Task: estimate the r2SCAN with HSE06 band edges result for F on O's site in scheelite SrWO4 (space group I41/a).
Answer: luminescence band width at 300 K for capture of a hole by the defect with charge 0 0.70 eV

Task: estimate the r2SCAN with HSE06 band edges result for substitutional hydrogen on the nitrogen site in disilicon dinitride oxide (space group Cmc2_1) (remark: further charges may be stable).
Answer: free-to-bound emission linewidth at 300 K (electron capture in charge state +2) 0.83 eV

Q: What does r2SCAN with HSE06 band edges give for an oxygen self-interstitial in monocalcium silicate-walstromite?
A: The free-to-bound emission linewidth at 300 K (electron capture in charge state -1) is 0.88 eV.

Task: estimate the r2SCAN with HSE06 band edges result for substitutional copper on the yttrium site in yttrium aluminum garnet (Y3Al5O12).
Answer: luminescence band width at 300 K for capture of a hole by the defect with charge -2 0.67 eV

Q: What does r2SCAN with HSE06 band edges give for substitutional yttrium on the barium site in Ba2LaTaO6 (space group P2_1/c) (remark: further charges may be stable)?
A: The luminescence band width at 300 K for capture of a hole by the defect with charge 0 is 0.65 eV.

Task: estimate the r2SCAN with HSE06 band edges result for substitutional titanium on the lithium site in ferroelectric lithium metaniobate (remark: further charges may be stable).
Answer: luminescence band width at 300 K for capture of a hole by the defect with charge +2 0.58 eV

Task: estimate the r2SCAN with HSE06 band edges result for Cl on O's site in Ge(SeO3)2 (space group Pa-3).
Answer: luminescence band width at 300 K for capture of a hole by the defect with charge 0 0.67 eV

Q: What does r2SCAN with HSE06 band edges give for substitutional zinc on the lithium site in Li2Pt(IO3)6 (space group P3) (Wyckoff position 1a (0, 0, 0))?
A: The luminescence band width at 300 K for capture of a hole by the defect with charge 0 is 0.64 eV.

Task: estimate the r2SCAN+rVV10 with HSE06 band edges result for Be on Al's site in MgAl2S4 (space group R-3m) (remark: further charges may be stable).
Answer: free-to-bound emission linewidth at 300 K (electron capture in charge state 0) 0.44 eV

Q: What does r2SCAN with HSE06 band edges give for Mg vacancy in MgO2 (space group Pa-3) (remark: further charges may be stable)?
A: The free-to-bound emission linewidth at 300 K (electron capture in charge state -1) is 0.52 eV.

Task: estimate the r2SCAN with HSE06 band edges result for an oxygen vacancy in double perovskite Sr2InTaO6 (4e site (0.33, 0.23, 0.04)) (remark: further charges may be stable).
Answer: luminescence band width at 300 K for capture of a hole by the defect with charge +1 0.65 eV

Task: estimate the r2SCAN with HSE06 band edges result for antisite phosphorus on the aluminum sublattice in chalcopyrite Ga0.5Al0.5P.
Answer: free-to-bound emission linewidth at 300 K (electron capture in charge state +2) 0.28 eV

Q: What does r2SCAN with HSE06 band edges give for Co on Cu's site in CuAl3P2Se2 (space group P-4m2) (remark: further charges may be stable)?
A: The luminescence band width at 300 K for capture of a hole by the defect with charge 0 is 0.22 eV.

Task: estimate the r2SCAN with HSE06 band edges result for a scandium vacancy in ordered Sc0.5Al0.5N (space group Pmc2_1).
Answer: free-to-bound emission linewidth at 300 K (electron capture in charge state -2) 0.46 eV

Task: estimate the r2SCAN with HSE06 band edges result for an oxygen vacancy in Mg2Mo3O8 (space group P6_3mc) (Wyckoff position 2a (0, 0, 0.08)) (remark: further charges may be stable).
Answer: free-to-bound emission linewidth at 300 K (electron capture in charge state +1) 0.39 eV

Task: estimate the r2SCAN with HSE06 band edges result for Al vacancy in AgAl3As2Se2 (space group P-4m2) (site 2f at 0.5 0.5 0.26).
Answer: free-to-bound emission linewidth at 300 K (electron capture in charge state -1) 0.19 eV